Computed values

| Crystal | Symmetry | System | Method | Remark | Result | measured |
|---|---|---|---|---|---|---|
| monoclinic PSF₃ | P2₁/c | - | DFT-HSE06 | - | calculated least direct gap 6.25 eV; calculated band gap with spin-orbit coupling 6.22 eV | - |
| triclinic AuGaSn | P1̄ | - | DFT-r2SCAN | - | absorption of a small sphere in water (400 to 700 nm) 9.2 μm²/μm³; absorption of a small sphere in water (700 to 1350 nm) 3.0 μm²/μm³ | - |
| TiVO4 | C2/m | - | r²SCAN+U | - | field gradient Vzz (Ti) 2.14 ×10²¹ V/m²; field gradient's asymmetry (Ti) 0.59; quadrupole coupling size (Ti) 12.8 MHz; highest NQR line (Ti) 2.64 MHz; field gradient Vzz (V) 7.03 ×10²¹ V/m²; field gradient's asymmetry (V) 0.05 | - |
| triclinic Li₂CuW₂O₈ | P1̄ | (21̄0) surface, top layer O (out of CuO₄), then Li (out of LiO₂), 2 O (out of LiO₂), W, CuO₃ (out of CuO₄) and W, from the bulk band edges | DFT-r2SCAN | - | surface ionization energy 7.2 eV | - |
| cubic Gd₂O₃ | - | - | r²SCAN+D4 | - | lattice constant a 10.777 Å | a = 10.813 Å |
| orthorhombic MgSeO₃ | Pnma | O self-interstitial (Oᵢ) | DFT-HSE06 | further charges may be stable | transition level above valence band (0/-1) 2.75 eV; transition level below conduction band (0/-1) 2.87 eV; transition level above valence band (-1/-2) 3.29 eV; transition level below conduction band (-1/-2) 2.32 eV | - |
| inverse spinel Mg₂SnO₄ | Imma | conduction-band electrons | r²SCAN + SOC | - | Seebeck coefficient at 900 K (doping 1e+18 per cm³) -495 μV/K; Seebeck coefficient at 900 K (doping 1e+19 per cm³) -299 μV/K; Seebeck coefficient at 900 K (doping 1e+20 per cm³) -126 μV/K | - |
| tetragonal Nb₅Si₄ | P4₁2₁2 | (210) surface | DFT-r2SCAN | - | work function 4.2 eV | - |